Calculated properties

1. LaAlMo2O6 (C2/m): r2SCAN magnetic moment per formula unit 0.00 μB
2. CaAu3Al2 (P6/mmm): r2SCAN magnetic moment per formula unit 0.00 μB
3. Sc16RuGa6Al9 (I4/mmm): r2SCAN magnetic moment per formula unit 0.00 μB
4. Nb5Al4C5N4 (R3m): r2SCAN magnetic moment per formula unit 0.00 μB
5. CoNiCu2 (Pmmm): LDA (remark: another spin order may be lower) magnetic moment per formula unit 1.97 μB
6. Sr3Sn2O7 (Cmcm): r2SCAN magnetic moment per formula unit 0.00 μB
7. MgCdCu2O4 (Pm): PBE (remark: doubtful: the run may have ended in a false, metastable or unconverged electronic or spin state) magnetic moment per formula unit 0.00 μB
8. CuAl2-type FeSn2: PBEsol (remark: other calculations of this phase find no net moment) magnetic moment per formula unit 1.40 μB
9. CaYb(CN2)Cl2 (Cm): r2SCAN magnetic moment per formula unit 0.00 μB
10. Ta2CuB2 (Pmmn): r2SCAN magnetic moment per formula unit 0.00 μB
11. AgZrCl7 (P-1): r²SCAN+rVV10 magnetic moment per formula unit 0.00 μB
12. Mn2CoPtNi4 (Pmm2): LDA (remark: another spin order may be lower) magnetic moment per formula unit 8.41 μB
13. SnReSSe3 (Pm): PBEsol (remark: another spin order may be lower) magnetic moment per formula unit 0.85 μB
14. Mg3Ga2As4 (C2): r²SCAN+rVV10 magnetic moment per formula unit 0.00 μB
15. YMnSi (P4/nmm): r2SCAN magnetic moment per formula unit 0.00 μB
16. B2 CoAl: r²SCAN+D3 (remark: in its own antiferromagnetic order) magnetic moment per formula unit 0.00 μB
17. Mg3Pr (Fm-3m): PBEsol (remark: not the ground state) magnetic moment per formula unit 2.41 μB
18. Cs2TaCl4F2 (C2/m): r²SCAN+rVV10 magnetic moment per formula unit 0.00 μB
19. Mg16Nb31SbO96 (P1): r2SCAN magnetic moment per formula unit 0.00 μB
20. α-Hg2MoO4 (C2/c): r²SCAN+D4 magnetic moment per formula unit 0.00 μB
21. wurtzite InAs (P6_3mc): r²SCANh magnetic moment per formula unit 0.00 μB
22. Nb2TiVSe8 (C2/m): vdW-DF-C09 (remark: another spin order may be lower) magnetic moment per formula unit 1.93 μB
23. weberite-type Na2NiAlF7: LDA (remark: other calculations of this phase find no net moment) magnetic moment per formula unit 2.00 μB
24. Hf2SnO6 (Pbcn): r²SCAN+rVV10 magnetic moment per formula unit 0.00 μB